## Al₃NbCN₃ in P3m1, no. 156
PET-OMat-S (machine-learned potential) results
cell volume: 76.96 Å³
number of atoms in the cell: 8
volume per atom: 9.620 Å³

## Sc3Ga2N5 in I-4m2
GGA-PBEsol results
cell volume: 261.0 Å³
number of formula units Z: 2

## In₂Cu in Fm3̄m, no. 225
HSE06 results
cell volume: 255.8 Å³
number of atoms in the cell: 12
volume per atom: 21.32 Å³

## Ni₂HfLaGe₂ in P3̄m1, no. 164
GGA-PBEsol results
cell volume: 106.4 Å³
number of atoms in the cell: 6

## α-Pt₂Si
MACE-MPA-0 (machine-learned potential) results
remark: doubtful
cell volume (Z = 2): 93.68 Å³

## MoCoSrN₃ in P2₁/c, no. 14
r²SCAN results
cell volume (24 atoms): 350.2 Å³

## Mo₂HfWS₈ in P6̄m2, no. 187
rVV10 results
cell volume: 233.6 Å³
number of formula units Z: 1

## B20 RuGe in P213
LDA results
cell volume (8 atoms): 111.5 Å³
volume per atom: 13.94 Å³

## A-type Y₂O₃ in P3̄m1, no. 164
GGA-PBE results
cell volume (5 atoms): 68.79 Å³

## SnCdAgCuS₂Te₂ in C2, no. 5
r²SCAN results
cell volume (Z = 2): 433.7 Å³

## NiBa₄AsO₈ in Cmmm, no. 65
GGA-PBEsol results
cell volume (Z = 2): 405.4 Å³

## Sn₃PdBa in I4mm, no. 107
GGA-PBEsol results
cell volume: 264.3 Å³
number of atoms in the cell: 10

## Sc₃C in P3̄m1, no. 164
r2SCAN+rVV10 results
cell volume: 78.16 Å³
number of atoms in the cell: 4

## ZnBa₂F₆ in I4/mmm, no. 139
r²SCAN results
cell volume: 271.0 Å³
number of formula units Z: 2

## ZrCeSe₄ in C2/m, no. 12
r2SCAN+rVV10 results
cell volume (12 atoms): 343.7 Å³

## Ga₂ZnRh₃ in P4/mmm, no. 123
GGA-PBEsol results
cell volume: 79.65 Å³
number of formula units Z: 1

## AgBa in Pm3̄m, no. 221
r²SCAN results
cell volume (2 atoms): 67.90 Å³

## CaNiSi in P21/c
r²SCAN results
cell volume (Z = 4): 220.8 Å³
volume per atom: 18.40 Å³

## HfWS₄ in P3̄m1, no. 164
rev-vdW-DF2 results
cell volume: 237.6 Å³
number of atoms in the cell: 12

## Sn₂S₃Se in Cm, no. 8
PBE+D3(BJ) results
cell volume: 558.4 Å³
number of formula units Z: 4
volume per atom: 23.27 Å³

## In₄PdCa in Cmcm, no. 63
r²SCAN results
cell volume: 567.1 Å³
number of atoms in the cell: 24

## CuAuY₂Si₂ in P6̄m2, no. 187
GGA-PBEsol results
cell volume: 114.8 Å³
number of formula units Z: 1

## MgZnS2 in P-4m2
r²SCAN results
cell volume: 84.36 Å³
number of atoms in the cell: 4

## B₂NP in Pmn2₁, no. 31
sX-LDA results
cell volume (8 atoms): 66.70 Å³

## ScAgSe₂ in R3m, no. 160
r2SCAN+rVV10 results
cell volume (hexagonal axes): 281.0 Å³
number of formula units Z: 3

## NiTi₃Y₄O₁₂ in P1̄, no. 2
SevenNet-0 (machine-learned potential) results
remark: not the ground state
cell volume (Z = 1): 233.1 Å³

## zinc-blende AlSb
r²SCAN results
cell volume: 235.0 Å³
number of atoms in the cell: 8

## InGa2P2As in I-4m2
r²SCAN results
cell volume (Z = 2): 275.8 Å³

## ZnSrSSe in R3m, no. 160
HSE06 results
cell volume (hexagonal axes, Z = 3): 275.1 Å³

## Ni₉Hf₂Mg in P4/mmm, no. 123
r²SCAN results
cell volume (12 atoms): 147.6 Å³
volume per atom: 12.30 Å³

## CrTi₃V₂P₆O₂₄ in R3, no. 146
r2SCAN+U results
cell volume (hexagonal axes): 1315 Å³
number of atoms in the cell: 108

## Cr₄SrO₆ in P2₁/m, no. 11
r2SCAN+U results
cell volume (44 atoms): 535.0 Å³
volume per atom: 12.16 Å³